the Li-Tb-Bi compound Li3TbBi2 (P-3m1) was studied in PET-OMat corrected by r2SCAN, by thermodynamic integration, where its Tm (DFT-corrected potential) equals 1432 K, its ΔH_fus (DFT-corrected potential) equals 90.6 kJ/mol and its volume change on melting (DFT-corrected potential) equals 10.0 %.
Within PET-MAD corrected by r2SCAN, by thermodynamic integration, ScPt2Ga4 (R-3m) is found to have a Tm (DFT-corrected potential) of 1059 K, a ΔH_fus (DFT-corrected potential) of 109.9 kJ/mol and a volume change on melting (DFT-corrected potential) of 5.1 %.